Formula; Space group; System; Functional; Result
CrPt₆Cu; Fm3̄m; at 4 GPa; PBEsol+DMFT; "largest long-lived d-shell local moment in the paramagnetic state 3.337 μB; largest unscreened (instantaneous) d-shell local moment 3.624 μB"
TlAcMnSe₃; P2₁/m; -; r2SCAN+rVV10; "closest Mn–Se contact distance 2.50 Å; closest Ac–Se contact distance 3.08 Å; closest Tl–Se contact distance 3.24 Å"